Simulation summary

With r2SCAN+U shifted to the HSE06 gap, we obtain for SrFe2(PO4)2·2H2O (C2/m, no. 12) a photon energy at which the direct absorption coefficient reaches 1 μm⁻¹ of 5.40 eV, a computed absorption onset energy minus bandgap of 1.26 eV, a photon energy at which the direct absorption coefficient reaches 10 μm⁻¹ of 6.29 eV, a coefficient of direct absorption for 589 nm light of 0.00 per μm and an ideal PCE at 0.5 μm absorber thickness (direct transitions only) of 0.0 %.
With r2SCAN+rVV10 shifted to the HSE06 gap, we obtain for C16H13Br2ClN2O3 (P21) a photon energy at which the direct absorption coefficient reaches 1 μm⁻¹ of 4.42 eV, a computed absorption onset energy minus bandgap of 0.02 eV, a photon energy at which the direct absorption coefficient reaches 10 μm⁻¹ of 5.05 eV, a coefficient of direct absorption for 589 nm light of 0.00 per μm and an ideal PCE at 0.5 μm absorber thickness (direct transitions only) of 0.0 %.
Calculations on LaZnFeSnO6 (Pc) with r2SCAN+U shifted to the HSE06 gap yield a photon energy at which the direct absorption coefficient reaches 1 μm⁻¹ of 3.97 eV, a computed absorption onset energy minus bandgap of 0.04 eV, a photon energy at which the direct absorption coefficient reaches 10 μm⁻¹ of 4.30 eV, a coefficient of direct absorption for 589 nm light of 0.00 per μm and an ideal PCE at 0.5 μm absorber thickness (direct transitions only) of 0.0 %.
With r2SCAN+rVV10 shifted to the HSE06 gap, we obtain for C8H24N6NiO4 (P-1) a photon energy at which the direct absorption coefficient reaches 1 μm⁻¹ of 3.93 eV, a computed absorption onset energy minus bandgap of 0.30 eV, a photon energy at which the direct absorption coefficient reaches 10 μm⁻¹ of 5.13 eV, a coefficient of direct absorption for 589 nm light of 0.00 per μm and an ideal PCE at 0.5 μm absorber thickness (direct transitions only) of 0.2 %.
Calculations on Pb2NaKCl6 (R3, no. 146) with r2SCAN+rVV10 shifted to the HSE06 gap yield a photon energy at which the direct absorption coefficient reaches 1 μm⁻¹ of 4.35 eV, a computed absorption onset energy minus bandgap of 0.10 eV, a photon energy at which the direct absorption coefficient reaches 10 μm⁻¹ of 4.57 eV, a coefficient of direct absorption for 589 nm light of 0.00 per μm and an ideal PCE at 0.5 μm absorber thickness (direct transitions only) of 0.0 %.
Calculations on C13H12AgN3S2 (P-1, no. 2) with r2SCAN+rVV10 shifted to the HSE06 gap yield a photon energy at which the direct absorption coefficient reaches 1 μm⁻¹ of 3.64 eV, a computed absorption onset energy minus bandgap of 0.17 eV, a photon energy at which the direct absorption coefficient reaches 10 μm⁻¹ of 4.77 eV, a coefficient of direct absorption for 589 nm light of 0.00 per μm and an ideal PCE at 0.5 μm absorber thickness (direct transitions only) of 0.7 %.
With r2SCAN shifted to the HSE06 gap, we obtain for MgZn3S4 (Pm) a photon energy at which the direct absorption coefficient reaches 1 μm⁻¹ of 3.62 eV, a computed absorption onset energy minus bandgap of 0.04 eV, a photon energy at which the direct absorption coefficient reaches 10 μm⁻¹ of 4.75 eV, a coefficient of direct absorption for 589 nm light of 0.00 per μm and an ideal PCE at 0.5 μm absorber thickness (direct transitions only) of 0.8 %.
With r2SCAN shifted to the HSE06 gap, we obtain for CrHgTeO6 (C2/c, no. 15) a photon energy at which the direct absorption coefficient reaches 1 μm⁻¹ of 2.90 eV, a computed absorption onset energy minus bandgap of 0.05 eV, a photon energy at which the direct absorption coefficient reaches 10 μm⁻¹ of 4.05 eV, a coefficient of direct absorption for 589 nm light of 0.00 per μm and an ideal PCE at 0.5 μm absorber thickness (direct transitions only) of 4.1 %.
With r2SCAN shifted to the HSE06 gap, we obtain for MgBa3H8 (P6_3mc, no. 186) a photon energy at which the direct absorption coefficient reaches 1 μm⁻¹ of 4.01 eV, a computed absorption onset energy minus bandgap of 0.38 eV, a photon energy at which the direct absorption coefficient reaches 10 μm⁻¹ of 4.27 eV, a coefficient of direct absorption for 589 nm light of 0.00 per μm and an ideal PCE at 0.5 μm absorber thickness (direct transitions only) of 0.0 %.
Calculations on C12H22Co5O14 (P-1, no. 2) with r2SCAN+rVV10 shifted to the HSE06 gap yield a photon energy at which the direct absorption coefficient reaches 1 μm⁻¹ of 4.69 eV, a computed absorption onset energy minus bandgap of 0.03 eV, a photon energy at which the direct absorption coefficient reaches 10 μm⁻¹ of 5.00 eV, a coefficient of direct absorption for 589 nm light of 0.00 per μm and an ideal PCE at 0.5 μm absorber thickness (direct transitions only) of 0.0 %.
With r2SCAN+rVV10 shifted to the HSE06 gap, we obtain for Ga2Na2GeSe6 (Fdd2, no. 43) a photon energy at which the direct absorption coefficient reaches 1 μm⁻¹ of 3.02 eV, a computed absorption onset energy minus bandgap of 0.17 eV, a photon energy at which the direct absorption coefficient reaches 10 μm⁻¹ of 3.26 eV, a coefficient of direct absorption for 589 nm light of 0.00 per μm and an ideal PCE at 0.5 μm absorber thickness (direct transitions only) of 4.6 %.
Calculations on Li3NaGeO4 (I4_1/a, no. 88) with r2SCAN shifted to the HSE06 gap yield a photon energy at which the direct absorption coefficient reaches 1 μm⁻¹ of 5.91 eV, a computed absorption onset energy minus bandgap of 0.27 eV, a photon energy at which the direct absorption coefficient reaches 10 μm⁻¹ of 6.29 eV, a coefficient of direct absorption for 589 nm light of 0.00 per μm and an ideal PCE at 0.5 μm absorber thickness (direct transitions only) of 0.0 %.